Formula  Symmetry  Method  abs. cross section per particle volume (small sphere in water, 400–700 nm) [μm²/μm³]  abs. cross section per particle volume (small sphere in water, 700–1350 nm) [μm²/μm³]
Ca2Pt3Ga4Sn  P-4m2, tetragonal  r²SCAN  23  5.3
Pd5Bi4  I4/m, tetragonal  r²SCAN  18  4.0
Ca2Yb(BO3)2  C2/m  r²SCAN  4.8  4.8
Pd9InSn2  P4/mmm, tetragonal  r²SCAN  14  2.8
Sr2IrC  Immm, orthorhombic  r2SCAN+rVV10  36  8.9
Sr3Pt2Si4  C2/m, monoclinic  r²SCAN  19  6.2
CaMg2Au4  Immm, orthorhombic  r²SCAN  23  4.3
La5PtGe2  Pbam, orthorhombic  r²SCAN  19  5.2
Sc4IrAu3  P4/mmm  r²SCAN  26  7.7
La3Rh4Si4  I-43m, cubic  r²SCAN  14  4.7
Ba3Rh2Bi4  C2/m, monoclinic  r2SCAN+rVV10  18  5.6
Hg2UCl5  I4/mmm, tetragonal  r2SCAN+rVV10  23  1.6
TaW6Mo5  Immm  r²SCAN  10  4.5
Ag7Zn  Fm-3m, cubic  r²SCAN  35  0.71
Th4GeAsSe2  P2/m, monoclinic  r2SCAN+rVV10  20  14
WCoP  P21/m, monoclinic  r²SCAN  11  4.1